Calculated properties

formula & space group & functional & result \\
\hline
HgSe & P3221 & r²SCAN & cell volume 167.0 Å³; number of formula units Z 3; volume per atom 27.84 Å³ \\
Zr2Hf3C2 & P3m1 & GGA-PBEsol & cell volume 353.9 Å³; number of atoms in the cell 21; volume per atom 16.85 Å³ \\
Ni3BaP7 & R3m & r²SCAN & cell volume (hexagonal axes) 629.3 Å³; number of atoms in the cell 33 \\
MoMgO4 & Cmcm & SevenNet-0 (machine-learned potential) & cell volume (24 atoms) 332.7 Å³ \\
AuRbCsF6 & Cm & r²SCAN & cell volume (18 atoms) 325.1 Å³; volume per atom 18.06 Å³ \\
CaMnSi3O8 & Pc & PBE+U & cell volume (Z = 2) 370.0 Å³ \\
SnAlZn2Ba & I4mm & LDA & cell volume 223.2 Å³; number of atoms in the cell 10 \\
BiCoC3O3 & I41/amd & r2SCAN+rVV10 & cell volume 2118 Å³; number of atoms in the cell 128 \\